DFT results

Mo3RhPt2 in No. 123 by WC -> unit cell volume (6 atoms) 88.89 Å³
Mn3CoN in No. 221 by r²SCAN -> conventional cell volume 60.25 Å³, number of atoms in the cell 5